First-principles data

Formula & Symmetry & Case & Functional & Remark & Result \\
\hline
V2O5 & Cc & F atom occupying an O lattice site, site 4a at 0.39 0.24 0.61 & r2SCAN with HSE06 band edges & further charges may be stable & no-phonon line energy for hole trapping by the defect in charge state 0 2.62 eV; lattice reorganization energy λ (h⁺ capture, initial q = 0) 0.70 eV; average phonon energy ⟨ħω⟩ for hole trapping at a defect of charge 0 97 meV; lower bound on the electron–phonon coupling strength (Huang–Rhys S) for hole capture at defect charge 0 7.2; ΔE_b (classical, nonradiative hole capture, q = 0) 1.33 eV; PL peak position for radiative hole capture by the 0 charge state 1.93 eV \\
Ca3MgO4 & Cmmm & O interstitial & r2SCAN with HSE06 band edges & further charges may be stable & no-phonon line energy for hole trapping by the defect in charge state -2 3.32 eV; lattice reorganization energy λ (h⁺ capture, initial q = -2) 1.45 eV; PL peak position for radiative hole capture by the -2 charge state 1.87 eV; free-to-bound emission linewidth at 300 K (hole capture in charge state -2) 0.70 eV \\
BaTi5O11 & P21/c & interstitial Ti & HSE06 hybrid DFT & - & no-phonon line energy for hole trapping by the defect in charge state +3 3.25 eV; lattice reorganization energy λ (h⁺ capture, initial q = +3) 1.12 eV; average phonon energy ⟨ħω⟩ for hole trapping at a defect of charge +3 80 meV; lower bound on the electron–phonon coupling strength (Huang–Rhys S) for hole capture at defect charge +3 14.0; ΔE_b (classical, nonradiative hole capture, q = +3) 1.01 eV; PL peak position for radiative hole capture by the +3 charge state 2.13 eV \\
YInF6 & Fm-3m & F interstitial & r2SCAN with HSE06 band edges & - & ZPL energy for electron capture by the 0 charge state 5.56 eV; relaxation energy for electron capture in charge state 0 2.77 eV; average vibrational quantum for electron capture by a centre of charge 0 52 meV; Huang–Rhys factor S (lower bound, electron capture, q = 0) 53.4; classical electron capture barrier ΔE_b (initial charge 0) 0.70 eV; PL peak position for radiative electron capture by the 0 charge state 2.79 eV \\
Pb2Ti3O8 & C2/m & Ti vacancy, site 4h at 0 0.26 0.5 & r2SCAN+rVV10 with HSE06 band edges & further charges may be stable & ZPL energy for electron capture by the -2 charge state 2.10 eV; average vibrational quantum for electron capture by a centre of charge -2 61 meV \\
MgGeN2 & Cm & C atom occupying a N lattice site, site 2a at 0.2 0 0.09 & r2SCAN with HSE06 band edges & - & ZPL energy for electron capture by the 0 charge state 1.53 eV; relaxation energy for electron capture in charge state 0 0.62 eV; average vibrational quantum for electron capture by a centre of charge 0 65 meV; Huang–Rhys factor S (lower bound, electron capture, q = 0) 9.7; classical electron capture barrier ΔE_b (initial charge 0) 0.33 eV; PL peak position for radiative electron capture by the 0 charge state 0.90 eV \\
CsTmZnTe3 & Cmcm & F on Te's site, site 8f at 0 0.38 0.55 & r2SCAN+rVV10 with HSE06 band edges & - & no-phonon line energy for hole trapping by the defect in charge state -1 1.21 eV; lattice reorganization energy λ (h⁺ capture, initial q = -1) 0.78 eV; average phonon energy ⟨ħω⟩ for hole trapping at a defect of charge -1 17 meV; lower bound on the electron–phonon coupling strength (Huang–Rhys S) for hole capture at defect charge -1 45.9; ΔE_b (classical, nonradiative hole capture, q = -1) 0.06 eV \\
BaY2O4 & Pnma & antisite Ba on the Y sublattice, site 4c at 0.07 0.25 0.39 & r2SCAN with HSE06 band edges & - & ZPL energy for electron capture by the 0 charge state 3.76 eV; relaxation energy for electron capture in charge state 0 0.83 eV; average vibrational quantum for electron capture by a centre of charge 0 48 meV; Huang–Rhys factor S (lower bound, electron capture, q = 0) 17.2; classical electron capture barrier ΔE_b (initial charge 0) 2.60 eV; PL peak position for radiative electron capture by the 0 charge state 2.94 eV \\
CsNa8B21O36 & I-4 & Gd on Na's site, site 8g at 0.17 0.21 0.26 & r2SCAN with HSE06 band edges & further charges may be stable & no-phonon line energy for hole trapping by the defect in charge state +1 5.13 eV; lattice reorganization energy λ (h⁺ capture, initial q = +1) 1.11 eV; average phonon energy ⟨ħω⟩ for hole trapping at a defect of charge +1 73 meV; ΔE_b (classical, nonradiative hole capture, q = +1) 3.64 eV; PL peak position for radiative hole capture by the +1 charge state 4.02 eV; free-to-bound emission linewidth at 300 K (hole capture in charge state +1) 0.71 eV \\
BaMgO2 & Cmcm & K atom occupying a Ba lattice site & r2SCAN with HSE06 band edges & further charges may be stable & ZPL energy for electron capture by the 0 charge state 3.87 eV; relaxation energy for electron capture in charge state 0 0.81 eV; average vibrational quantum for electron capture by a centre of charge 0 48 meV; Huang–Rhys factor S (lower bound, electron capture, q = 0) 16.8; classical electron capture barrier ΔE_b (initial charge 0) 2.89 eV; PL peak position for radiative electron capture by the 0 charge state 3.06 eV \\
GeSiS4 & I-4 & F atom occupying a S lattice site & r2SCAN with HSE06 band edges & - & ZPL energy for electron capture by the +1 charge state 1.84 eV; relaxation energy for electron capture in charge state +1 0.87 eV; average vibrational quantum for electron capture by a centre of charge +1 28 meV; classical electron capture barrier ΔE_b (initial charge +1) 0.27 eV; PL peak position for radiative electron capture by the +1 charge state 0.97 eV; emission bandwidth at 300 K for electron capture by a center of charge +1 0.52 eV \\
NaSmSe2 & R-3m & Se monovacancy & r2SCAN+rVV10 with HSE06 band edges & further charges may be stable & no-phonon line energy for hole trapping by the defect in charge state +1 1.57 eV; lattice reorganization energy λ (h⁺ capture, initial q = +1) 0.66 eV; average phonon energy ⟨ħω⟩ for hole trapping at a defect of charge +1 17 meV; lower bound on the electron–phonon coupling strength (Huang–Rhys S) for hole capture at defect charge +1 38.8; ΔE_b (classical, nonradiative hole capture, q = +1) 0.31 eV; PL peak position for radiative hole capture by the +1 charge state 0.91 eV \\
RbSbS2 & P-1 & antisite Sb on the S sublattice, site 2i at 0.29 0.38 0.62 & r2SCAN+rVV10 with HSE06 band edges & - & no-phonon line energy for hole trapping by the defect in charge state -1 1.36 eV; lattice reorganization energy λ (h⁺ capture, initial q = -1) 0.47 eV; average phonon energy ⟨ħω⟩ for hole trapping at a defect of charge -1 21 meV; lower bound on the electron–phonon coupling strength (Huang–Rhys S) for hole capture at defect charge -1 22.6; ΔE_b (classical, nonradiative hole capture, q = -1) 0.43 eV; PL peak position for radiative hole capture by the -1 charge state 0.89 eV \\
HfZrO4 & P-1 & O interstitial & r2SCAN with HSE06 band edges & - & ZPL energy for electron capture by the 0 charge state 2.74 eV; classical electron capture barrier ΔE_b (initial charge 0) 0.00 eV \\
Ca5MgTe6 & C2/m & F atom occupying a Te lattice site, site 4i at 0.26 0 0.74 & r2SCAN+rVV10 with HSE06 band edges & - & no-phonon line energy for hole trapping by the defect in charge state 0 2.10 eV; lattice reorganization energy λ (h⁺ capture, initial q = 0) 0.71 eV; average phonon energy ⟨ħω⟩ for hole trapping at a defect of charge 0 23 meV; lower bound on the electron–phonon coupling strength (Huang–Rhys S) for hole capture at defect charge 0 31.5; ΔE_b (classical, nonradiative hole capture, q = 0) 0.68 eV; PL peak position for radiative hole capture by the 0 charge state 1.39 eV \\
Mg2Ge3O8 & C2/m & Mg vacancy & r2SCAN with HSE06 band edges & - & ZPL energy for electron capture by the -1 charge state 2.89 eV; relaxation energy for electron capture in charge state -1 1.22 eV; average vibrational quantum for electron capture by a centre of charge -1 72 meV; Huang–Rhys factor S (lower bound, electron capture, q = -1) 17.1; classical electron capture barrier ΔE_b (initial charge -1) 0.57 eV; PL peak position for radiative electron capture by the -1 charge state 1.67 eV \\
Ca2BiO2(AsO4) & Cmc21 & Si on As's site & r2SCAN with HSE06 band edges & further charges may be stable & ZPL energy for electron capture by the 0 charge state 3.54 eV; relaxation energy for electron capture in charge state 0 1.23 eV; average vibrational quantum for electron capture by a centre of charge 0 59 meV; Huang–Rhys factor S (lower bound, electron capture, q = 0) 20.9; classical electron capture barrier ΔE_b (initial charge 0) 1.09 eV; PL peak position for radiative electron capture by the 0 charge state 2.31 eV \\
Zn4P6N12S & I-43m & S monovacancy & r2SCAN with HSE06 band edges & further charges may be stable & no-phonon line energy for hole trapping by the defect in charge state +1 2.91 eV; lattice reorganization energy λ (h⁺ capture, initial q = +1) 1.50 eV; average phonon energy ⟨ħω⟩ for hole trapping at a defect of charge +1 31 meV; lower bound on the electron–phonon coupling strength (Huang–Rhys S) for hole capture at defect charge +1 48.3; ΔE_b (classical, nonradiative hole capture, q = +1) 0.34 eV; PL peak position for radiative hole capture by the +1 charge state 1.42 eV \\
Mg3ZnO4 & Cmmm & O interstitial & r2SCAN with HSE06 band edges & - & no-phonon line energy for hole trapping by the defect in charge state -2 4.24 eV; lattice reorganization energy λ (h⁺ capture, initial q = -2) 1.84 eV; average phonon energy ⟨ħω⟩ for hole trapping at a defect of charge -2 38 meV; lower bound on the electron–phonon coupling strength (Huang–Rhys S) for hole capture at defect charge -2 48.0; ΔE_b (classical, nonradiative hole capture, q = -2) 0.77 eV; PL peak position for radiative hole capture by the -2 charge state 2.39 eV \\
Al17O21N3 & P1 & N interstitial & r2SCAN with HSE06 band edges & further charges may be stable & no-phonon line energy for hole trapping by the defect in charge state -1 3.38 eV; lattice reorganization energy λ (h⁺ capture, initial q = -1) 1.60 eV; average phonon energy ⟨ħω⟩ for hole trapping at a defect of charge -1 79 meV; lower bound on the electron–phonon coupling strength (Huang–Rhys S) for hole capture at defect charge -1 20.3; ΔE_b (classical, nonradiative hole capture, q = -1) 0.49 eV; PL peak position for radiative hole capture by the -1 charge state 1.78 eV \\
GaAl7O12 & R-3 & N atom occupying an O lattice site, site 18f at 0.0 0.16 0.25 & r2SCAN with HSE06 band edges & - & ZPL energy for electron capture by the 0 charge state 4.40 eV; relaxation energy for electron capture in charge state 0 1.34 eV; average vibrational quantum for electron capture by a centre of charge 0 77 meV; Huang–Rhys factor S (lower bound, electron capture, q = 0) 17.3; PL peak position for radiative electron capture by the 0 charge state 3.06 eV \\
Na2Ba2UO2S4 & P-1 & O vacancy & r2SCAN with HSE06 band edges & further charges may be stable & no-phonon line energy for hole trapping by the defect in charge state 0 1.48 eV; lattice reorganization energy λ (h⁺ capture, initial q = 0) 0.50 eV; average phonon energy ⟨ħω⟩ for hole trapping at a defect of charge 0 43 meV; lower bound on the electron–phonon coupling strength (Huang–Rhys S) for hole capture at defect charge 0 11.7; ΔE_b (classical, nonradiative hole capture, q = 0) 0.47 eV; PL peak position for radiative hole capture by the 0 charge state 0.98 eV \\
Be2PN3 & Cmc21 & N monovacancy, site 8b at 0.16 0.17 0.38 & r2SCAN with HSE06 band edges & further charges may be stable & no-phonon line energy for hole trapping by the defect in charge state -1 4.49 eV; lattice reorganization energy λ (h⁺ capture, initial q = -1) 1.17 eV; average phonon energy ⟨ħω⟩ for hole trapping at a defect of charge -1 78 meV; lower bound on the electron–phonon coupling strength (Huang–Rhys S) for hole capture at defect charge -1 15.1; ΔE_b (classical, nonradiative hole capture, q = -1) 2.34 eV; PL peak position for radiative hole capture by the -1 charge state 3.31 eV \\
Ti2Rh2SbAs & Pm & Ti monovacancy, site 1b at 0.63 0.5 0.88 & r2SCAN with HSE06 band edges & further charges may be stable & ZPL energy for electron capture by the -3 charge state 0.87 eV; relaxation energy for electron capture in charge state -3 0.11 eV; PL peak position for radiative electron capture by the -3 charge state 0.76 eV; emission bandwidth at 300 K for electron capture by a center of charge -3 0.18 eV \\
CaGa2Se4 & I422 & Se monovacancy & r2SCAN+rVV10 with HSE06 band edges & further charges may be stable & ZPL energy for electron capture by the +2 charge state 1.60 eV; relaxation energy for electron capture in charge state +2 1.18 eV; average vibrational quantum for electron capture by a centre of charge +2 7 meV; Huang–Rhys factor S (lower bound, electron capture, q = +2) 158.4; classical electron capture barrier ΔE_b (initial charge +2) 0.04 eV \\
Sr2ZrO4 & Pbam & O monovacancy, site 4g at 0.21 0.05 0 & r2SCAN with HSE06 band edges & further charges may be stable & no-phonon line energy for hole trapping by the defect in charge state +1 3.15 eV; average phonon energy ⟨ħω⟩ for hole trapping at a defect of charge +1 48 meV; PL peak position for radiative hole capture by the +1 charge state 2.13 eV \\
Bi2In4S9 & P-3c1 & Cr on In's site, site 4d at 1/3 2/3 0.02 & r2SCAN with HSE06 band edges & further charges may be stable & no-phonon line energy for hole trapping by the defect in charge state -1 1.77 eV; lattice reorganization energy λ (h⁺ capture, initial q = -1) 0.32 eV; average phonon energy ⟨ħω⟩ for hole trapping at a defect of charge -1 30 meV; lower bound on the electron–phonon coupling strength (Huang–Rhys S) for hole capture at defect charge -1 10.6; ΔE_b (classical, nonradiative hole capture, q = -1) 1.61 eV; PL peak position for radiative hole capture by the -1 charge state 1.44 eV \\
BiGeTe3 & P-31m & Br atom occupying a Te lattice site & r2SCAN+rVV10 with HSE06 band edges & - & ZPL energy for electron capture by the 0 charge state 0.54 eV; relaxation energy for electron capture in charge state 0 0.50 eV; average vibrational quantum for electron capture by a centre of charge 0 12 meV; Huang–Rhys factor S (lower bound, electron capture, q = 0) 41.2; classical electron capture barrier ΔE_b (initial charge 0) 0.00 eV \\
Sr2AlGeP & P21/m & B on Ge's site & r2SCAN+rVV10 with HSE06 band edges & - & no-phonon line energy for hole trapping by the defect in charge state -1 0.38 eV; lattice reorganization energy λ (h⁺ capture, initial q = -1) 0.45 eV; average phonon energy ⟨ħω⟩ for hole trapping at a defect of charge -1 25 meV; lower bound on the electron–phonon coupling strength (Huang–Rhys S) for hole capture at defect charge -1 18.0; ΔE_b (classical, nonradiative hole capture, q = -1) 0.00 eV \\
HfSiO4 & I41/amd & interstitial N & r2SCAN with HSE06 band edges & - & ZPL energy for electron capture by the 0 charge state 4.21 eV; relaxation energy for electron capture in charge state 0 1.58 eV; average vibrational quantum for electron capture by a centre of charge 0 78 meV; Huang–Rhys factor S (lower bound, electron capture, q = 0) 20.1; classical electron capture barrier ΔE_b (initial charge 0) 1.10 eV; PL peak position for radiative electron capture by the 0 charge state 2.63 eV \\
C17H16N2 & P-1 & Si atom occupying a N lattice site, site 2i at 0.17 0.87 0.19 & r2SCAN+rVV10 with HSE06 band edges & - & no-phonon line energy for hole trapping by the defect in charge state -1 2.35 eV; lattice reorganization energy λ (h⁺ capture, initial q = -1) 0.22 eV; average phonon energy ⟨ħω⟩ for hole trapping at a defect of charge -1 88 meV; ΔE_b (classical, nonradiative hole capture, q = -1) 5.25 eV; PL peak position for radiative hole capture by the -1 charge state 2.13 eV; free-to-bound emission linewidth at 300 K (hole capture in charge state -1) 0.34 eV \\
BaP8 & P-1 & Ge atom occupying a P lattice site, site 2i at 0.1 0.73 0.96 & r2SCAN with HSE06 band edges & - & ZPL energy for electron capture by the 0 charge state 1.01 eV; relaxation energy for electron capture in charge state 0 0.19 eV; average vibrational quantum for electron capture by a centre of charge 0 25 meV; Huang–Rhys factor S (lower bound, electron capture, q = 0) 7.5; classical electron capture barrier ΔE_b (initial charge 0) 0.88 eV; PL peak position for radiative electron capture by the 0 charge state 0.82 eV \\